Computed values

With ensemble Monte Carlo (on r²SCAN's valleys corrected by HSE06), we obtain for cubic MgSe8Zn7 in #216 an average electron velocity over the first 50 nm at 100 kV/cm of 3.23 10⁷ cm/s and an electron drift velocity at 100 kV/cm of 1.02 10⁷ cm/s.